Simulation summary

1. monoclinic LaBa<sub>3</sub>O<sub>4</sub> in #12: SevenNet-0 (machine-learned potential) shear modulus (Hill average) 27.68 GPa, Young's modulus (Hill average) 72.85 GPa, Poisson's ratio (Hill average) 0.316, longitudinal speed of sound in a polycrystal 4.107 km/s, transverse speed of sound in a polycrystal 2.130 km/s, elastic Debye temperature 257.6 K
2. HfTaCr4 in F-43m: MACE-MPA-0 (machine-learned potential) shear modulus (Hill average) 71.85 GPa, Young's modulus (Hill average) 192.9 GPa, elastic constant C11 282.2 GPa, elastic constant C12 165.4 GPa, elastic constant C44 82.50 GPa, highest zone-centre vibration of the computed cell 287.9 cm⁻¹
3. orthorhombic Fe<sub>7</sub>Nb<sub>2</sub> in #69: PET-OMat-S (machine-learned potential) shear modulus (Hill average) 42.87 GPa, Young's modulus (Hill average) 117.6 GPa, Poisson's ratio (Hill average) 0.372, longitudinal speed of sound in a polycrystal 5.002 km/s, transverse speed of sound in a polycrystal 2.259 km/s, elastic Debye temperature 325.3 K